r2SCAN gives tetragonal SiO2 (space group I-42d, No. 122) an O rms displacement ⟨u²⟩^(1/2) per Cartesian component at 0 K of 6.0 pm, an O rms displacement ⟨u²⟩^(1/2) per Cartesian component at 300 K of 10.6 pm, a Si rms displacement ⟨u²⟩^(1/2) per Cartesian component at 0 K of 4.3 pm and a Si rms displacement ⟨u²⟩^(1/2) per Cartesian component at 300 K of 7.9 pm.
r2SCAN gives orthorhombic GeO (space group Pca2_1, No. 29) an O rms displacement ⟨u²⟩^(1/2) per Cartesian component at 0 K of 5.9 pm, an O rms displacement ⟨u²⟩^(1/2) per Cartesian component at 300 K of 10.8 pm, a Ge rms displacement ⟨u²⟩^(1/2) per Cartesian component at 0 K of 4.3 pm and a Ge rms displacement ⟨u²⟩^(1/2) per Cartesian component at 300 K of 10.2 pm.
r2SCAN predicts that tetragonal RbBC4N4 (space group I4_1/a, No. 88) (remark: The slope is steeper than 3 meV/K, far beyond any that we have tested, so it's doubtful) has a Rb rms displacement ⟨u²⟩^(1/2) per Cartesian component at 0 K of 5.9 pm and a Rb rms displacement ⟨u²⟩^(1/2) per Cartesian component at 300 K of 17.6 pm.
r2SCAN gives BeCdSn2P4 (space group I-4) a Be rms displacement ⟨u²⟩^(1/2) per Cartesian component at 0 K of 7.0 pm, a Be rms displacement ⟨u²⟩^(1/2) per Cartesian component at 300 K of 10.0 pm, a P rms displacement ⟨u²⟩^(1/2) per Cartesian component at 0 K of 4.9 pm, a P rms displacement ⟨u²⟩^(1/2) per Cartesian component at 300 K of 8.7 pm, a Cd rms displacement ⟨u²⟩^(1/2) per Cartesian component at 0 K of 4.3 pm and a Cd rms displacement ⟨u²⟩^(1/2) per Cartesian component at 300 K of 10.5 pm.